First-principles data

At the r2SCAN level, NbZr2TiSi8 (Amm2) shows a volume of the conventional unit cell of 375.2 Å³ and a number of formula units Z of 2.
At the PET-OMat-S (machine-learned potential) level, Mn3Ni7PdPt (Pmmm, no. 47) shows a volume of the conventional unit cell (12 atoms) of 146.0 Å³.
According to r2SCAN, LuNbO4 (P2/c) has a volume of the conventional unit cell (Z = 2) of 141.4 Å³.
According to PET-OMAD-S (machine-learned potential), HfIn4Sc (F-43m, no. 216) has a volume of the conventional unit cell of 528.4 Å³ and a number of formula units Z of 4.
At the MS-PBEl level, Cu4InZr (F-43m, no. 216) shows a volume of the conventional unit cell (Z = 4) of 348.3 Å³.
At the r2SCAN level, Ge8PbSi3 (P3m1, no. 156) shows a volume of the conventional unit cell of 280.3 Å³ and a number of formula units Z of 1.
According to MACE-MPA-0 (machine-learned potential), Cu4LiNi7 (Pmm2, no. 25) has a volume of the conventional unit cell of 136.0 Å³, a number of atoms in the cell of 12 and a volume per atom of 11.33 Å³.
At the optPBE-vdW level, rhombohedral GeTe shows a volume of the conventional unit cell (hexagonal axes, 6 atoms) of 175.0 Å³.
At the rev-vdW-DF2 level, HI3 (P2_1/m, no. 11) shows a volume of the conventional unit cell (8 atoms) of 296.7 Å³ and a volume per atom of 37.09 Å³.
According to r2SCAN, CaLiSr (I4mm, no. 107) has a volume of the conventional unit cell (Z = 2) of 241.7 Å³.
At the r2SCAN level, YAlO3 (Imma) shows a volume of the conventional unit cell (20 atoms) of 202.3 Å³.
At the r2SCAN+rVV10 level, KAg2RhCl6 (R-3) shows a volume of the conventional unit cell (hexagonal axes, Z = 3) of 777.0 Å³ and a volume per atom of 25.90 Å³.